Within r²SCAN+rVV10 shifted to the HSE06 gap, Cl8In2KPa (space group P2/m) is found to have a computed absorption onset energy minus bandgap of 0.25 eV, a direct absorption edge (α = 10 μm⁻¹) of 2.21 eV, an α at 589 nm (direct transitions only) of 1.9 per μm and a maximum theoretical PV efficiency for a 0.5-micrometer-thick absorber (direct absorption only) of 17.8 %.

Within r²SCAN shifted to the HSE06 gap, O6PuRh2Tl2 (space group C2/m) is found to have a computed absorption onset energy minus bandgap of 0.27 eV, a direct absorption edge (α = 10 μm⁻¹) of 1.71 eV, an α at 589 nm (direct transitions only) of 9.5 per μm and a maximum theoretical PV efficiency for a 0.5-micrometer-thick absorber (direct absorption only) of 23.0 %.

Ca3Mn2O7 (space group Cmcm) was studied in r²SCAN+U shifted to the HSE06 gap, where its computed absorption onset energy minus bandgap equals 0.14 eV, its direct absorption edge (α = 10 μm⁻¹) equals 3.10 eV, its α at 589 nm (direct transitions only) equals 0.00 per μm and its maximum theoretical PV efficiency for a 0.5-micrometer-thick absorber (direct absorption only) equals 6.6 %.

Within r²SCAN shifted to the HSE06 gap, AuLaS3Sr (space group Cmcm) is found to have a computed absorption onset energy minus bandgap of 0.07 eV, a direct absorption edge (α = 10 μm⁻¹) of 3.30 eV, an α at 589 nm (direct transitions only) of 0.00 per μm and a maximum theoretical PV efficiency for a 0.5-micrometer-thick absorber (direct absorption only) of 10.4 %.

Within r²SCAN+rVV10 shifted to the HSE06 gap, Ce2K3PuSe6 (space group C2/m) is found to have a computed absorption onset energy minus bandgap of 0.42 eV, a direct absorption edge (α = 10 μm⁻¹) of 4.26 eV, an α at 589 nm (direct transitions only) of 0.00 per μm and a maximum theoretical PV efficiency for a 0.5-micrometer-thick absorber (direct absorption only) of 2.9 %.

CaH3Pt (space group C2/c) was studied in r²SCAN shifted to the HSE06 gap, where its computed absorption onset energy minus bandgap equals 0.08 eV, its direct absorption edge (α = 10 μm⁻¹) equals 2.48 eV, its α at 589 nm (direct transitions only) equals 0.00 per μm and its maximum theoretical PV efficiency for a 0.5-micrometer-thick absorber (direct absorption only) equals 17.8 %.

TlCa2PuBr8 (space group P2/m) was studied in r²SCAN+rVV10 shifted to the HSE06 gap, where its computed absorption onset energy minus bandgap equals 1.58 eV, its direct absorption edge (α = 10 μm⁻¹) equals 5.22 eV, its α at 589 nm (direct transitions only) equals 0.00 per μm and its maximum theoretical PV efficiency for a 0.5-micrometer-thick absorber (direct absorption only) equals 0.8 %.

Au2CdI4 (space group I-4) was studied in r²SCAN+rVV10 shifted to the HSE06 gap, where its computed absorption onset energy minus bandgap equals 0.03 eV, its direct absorption edge (α = 10 μm⁻¹) equals 3.13 eV, its α at 589 nm (direct transitions only) equals 3.1 per μm and its maximum theoretical PV efficiency for a 0.5-micrometer-thick absorber (direct absorption only) equals 22.8 %.

Within r²SCAN+U shifted to the HSE06 gap, CoMg6O8V (space group P4/mmm) is found to have a computed absorption onset energy minus bandgap of 0.19 eV, a direct absorption edge (α = 10 μm⁻¹) of 2.51 eV, an α at 589 nm (direct transitions only) of 0.00 per μm and a maximum theoretical PV efficiency for a 0.5-micrometer-thick absorber (direct absorption only) of 4.7 %.

BaS6Ta2 (space group C2/m) was studied in r²SCAN+rVV10 shifted to the HSE06 gap, where its computed absorption onset energy minus bandgap equals 0.16 eV, its direct absorption edge (α = 10 μm⁻¹) equals 2.41 eV, its α at 589 nm (direct transitions only) equals 0.93 per μm and its maximum theoretical PV efficiency for a 0.5-micrometer-thick absorber (direct absorption only) equals 18.4 %.

Within r²SCAN shifted to the HSE06 gap, Gd2IrO6 (space group P212121) is found to have a computed absorption onset energy minus bandgap of 0.04 eV, a direct absorption edge (α = 10 μm⁻¹) of 2.36 eV, an α at 589 nm (direct transitions only) of 0.00 per μm and a maximum theoretical PV efficiency for a 0.5-micrometer-thick absorber (direct absorption only) of 16.9 %.

AuS4V2 (space group Imm2) was studied in r²SCAN shifted to the HSE06 gap, where its computed absorption onset energy minus bandgap equals 0.45 eV, its direct absorption edge (α = 10 μm⁻¹) equals 1.35 eV, its α at 589 nm (direct transitions only) equals 19 per μm and its maximum theoretical PV efficiency for a 0.5-micrometer-thick absorber (direct absorption only) equals 17.7 %.

Within r²SCAN+rVV10 shifted to the HSE06 gap, CaP2Th (space group R-3m) is found to have a computed absorption onset energy minus bandgap of 0.46 eV, a direct absorption edge (α = 10 μm⁻¹) of 1.47 eV, an α at 589 nm (direct transitions only) of 24 per μm and a maximum theoretical PV efficiency for a 0.5-micrometer-thick absorber (direct absorption only) of 17.8 %.

LiPSeS2 (space group C2/m) was studied in r²SCAN shifted to the HSE06 gap, where its computed absorption onset energy minus bandgap equals 0.33 eV, its direct absorption edge (α = 10 μm⁻¹) equals 2.98 eV, its α at 589 nm (direct transitions only) equals 0.00 per μm and its maximum theoretical PV efficiency for a 0.5-micrometer-thick absorber (direct absorption only) equals 7.9 %.

Within r²SCAN+U shifted to the HSE06 gap, FeNpO6Zn2 (space group P-1) is found to have a computed absorption onset energy minus bandgap of 1.39 eV, a direct absorption edge (α = 10 μm⁻¹) of 3.35 eV, an α at 589 nm (direct transitions only) of 0.00 per μm and a maximum theoretical PV efficiency for a 0.5-micrometer-thick absorber (direct absorption only) of 1.2 %.

Within r²SCAN shifted to the HSE06 gap, Cr2LiO8Pa (space group I-4m2) is found to have a computed absorption onset energy minus bandgap of 0.21 eV, a direct absorption edge (α = 10 μm⁻¹) of 2.60 eV, an α at 589 nm (direct transitions only) of 0.00 per μm and a maximum theoretical PV efficiency for a 0.5-micrometer-thick absorber (direct absorption only) of 10.7 %.

As2K2Rb2Zn (space group R-3m) was studied in r²SCAN+rVV10 shifted to the HSE06 gap, where its computed absorption onset energy minus bandgap equals 0.78 eV, its direct absorption edge (α = 10 μm⁻¹) equals 2.73 eV, its α at 589 nm (direct transitions only) equals 0.57 per μm and its maximum theoretical PV efficiency for a 0.5-micrometer-thick absorber (direct absorption only) equals 13.9 %.

CdCu2S2Se2Sn (space group Fmm2) was studied in r²SCAN shifted to the HSE06 gap, where its computed absorption onset energy minus bandgap equals 0.03 eV, its direct absorption edge (α = 10 μm⁻¹) equals 1.82 eV, its α at 589 nm (direct transitions only) equals 18 per μm and its maximum theoretical PV efficiency for a 0.5-micrometer-thick absorber (direct absorption only) equals 27.4 %.

La3CmO7 (space group Cmcm) was studied in r²SCAN shifted to the HSE06 gap, where its computed absorption onset energy minus bandgap equals 0.23 eV, its direct absorption edge (α = 10 μm⁻¹) equals 2.73 eV, its α at 589 nm (direct transitions only) equals 9.4 per μm and its maximum theoretical PV efficiency for a 0.5-micrometer-thick absorber (direct absorption only) equals 24.0 %.

NaAuS3 (space group C2/c) was studied in r²SCAN shifted to the HSE06 gap, where its computed absorption onset energy minus bandgap equals 0.44 eV, its direct absorption edge (α = 10 μm⁻¹) equals 3.26 eV, its α at 589 nm (direct transitions only) equals 0.00 per μm and its maximum theoretical PV efficiency for a 0.5-micrometer-thick absorber (direct absorption only) equals 6.2 %.

K2HgZn2Se4 (space group C2/m) was studied in r²SCAN+rVV10 shifted to the HSE06 gap, where its computed absorption onset energy minus bandgap equals 0.93 eV, its direct absorption edge (α = 10 μm⁻¹) equals 3.21 eV, its α at 589 nm (direct transitions only) equals 0.28 per μm and its maximum theoretical PV efficiency for a 0.5-micrometer-thick absorber (direct absorption only) equals 11.6 %.

Within r²SCAN shifted to the HSE06 gap, BaAg2O4 (space group I41/a) is found to have a computed absorption onset energy minus bandgap of 0.05 eV, a direct absorption edge (α = 10 μm⁻¹) of 2.89 eV, an α at 589 nm (direct transitions only) of 0.00 per μm and a maximum theoretical PV efficiency for a 0.5-micrometer-thick absorber (direct absorption only) of 11.8 %.

Within r²SCAN shifted to the HSE06 gap+SOC, BiFRb4 (space group Cmcm) is found to have a computed absorption onset energy minus bandgap of 0.15 eV, a direct absorption edge (α = 10 μm⁻¹) of 1.47 eV, an α at 589 nm (direct transitions only) of 23 per μm and a maximum theoretical PV efficiency for a 0.5-micrometer-thick absorber (direct absorption only) of 8.3 %.

Within r²SCAN shifted to the HSE06 gap, Cu4In3AlSe8 (space group P1) is found to have a computed absorption onset energy minus bandgap of 0.04 eV, a direct absorption edge (α = 10 μm⁻¹) of 2.24 eV, an α at 589 nm (direct transitions only) of 8.6 per μm and a maximum theoretical PV efficiency for a 0.5-micrometer-thick absorber (direct absorption only) of 31.2 %.

Within r²SCAN shifted to the HSE06 gap, Ba2H6LiTc (space group P-3m1) is found to have a computed absorption onset energy minus bandgap of 0.26 eV, a direct absorption edge (α = 10 μm⁻¹) of 2.93 eV, an α at 589 nm (direct transitions only) of 0.00 per μm and a maximum theoretical PV efficiency for a 0.5-micrometer-thick absorber (direct absorption only) of 7.2 %.

GaRbTe2 (space group I4/mcm) was studied in r²SCAN+rVV10 shifted to the HSE06 gap, where its computed absorption onset energy minus bandgap equals 0.99 eV, its direct absorption edge (α = 10 μm⁻¹) equals 2.83 eV, its α at 589 nm (direct transitions only) equals 0.018 per μm and its maximum theoretical PV efficiency for a 0.5-micrometer-thick absorber (direct absorption only) equals 7.1 %.

Within r²SCAN+U shifted to the HSE06 gap, Al4O7V (space group Cmcm) is found to have a computed absorption onset energy minus bandgap of 0.92 eV, a direct absorption edge (α = 10 μm⁻¹) of 6.74 eV, an α at 589 nm (direct transitions only) of 0.00 per μm and a maximum theoretical PV efficiency for a 0.5-micrometer-thick absorber (direct absorption only) of 2.7 %.

Within r²SCAN shifted to the HSE06 gap, Mg2MnS8Sc3 (space group C2/m) is found to have a computed absorption onset energy minus bandgap of 0.20 eV, a direct absorption edge (α = 10 μm⁻¹) of 1.19 eV, an α at 589 nm (direct transitions only) of 8.2 per μm and a maximum theoretical PV efficiency for a 0.5-micrometer-thick absorber (direct absorption only) of 23.3 %.

Within r²SCAN shifted to the HSE06 gap, PdRuSb2Ti2 (space group I-42d) is found to have a computed absorption onset energy minus bandgap of 0.38 eV, a direct absorption edge (α = 10 μm⁻¹) of 1.81 eV, an α at 589 nm (direct transitions only) of 47 per μm and a maximum theoretical PV efficiency for a 0.5-micrometer-thick absorber (direct absorption only) of 23.0 %.

Within r²SCAN+rVV10 shifted to the HSE06 gap, Ba2Cs2S6U (space group C2/m) is found to have a computed absorption onset energy minus bandgap of 0.36 eV, a direct absorption edge (α = 10 μm⁻¹) of 2.89 eV, an α at 589 nm (direct transitions only) of 0.00 per μm and a maximum theoretical PV efficiency for a 0.5-micrometer-thick absorber (direct absorption only) of 6.8 %.

Within r²SCAN+rVV10 shifted to the HSE06 gap, ilmenite-type O3SnTi is found to have a computed absorption onset energy minus bandgap of 0.48 eV, a direct absorption edge (α = 10 μm⁻¹) of 3.25 eV, an α at 589 nm (direct transitions only) of 0.00 per μm and a maximum theoretical PV efficiency for a 0.5-micrometer-thick absorber (direct absorption only) of 10.9 %.

Sr4As3 (space group Pbam) was studied in r²SCAN+rVV10 shifted to the HSE06 gap, where its computed absorption onset energy minus bandgap equals 0.71 eV, its direct absorption edge (α = 10 μm⁻¹) equals 2.51 eV, its α at 589 nm (direct transitions only) equals 1.7 per μm and its maximum theoretical PV efficiency for a 0.5-micrometer-thick absorber (direct absorption only) equals 17.6 %.